formula; symmetry; method; non-polar reference's energy above the crystal [meV/atom]
TaN; I4₁md; DFT-r2SCAN; 472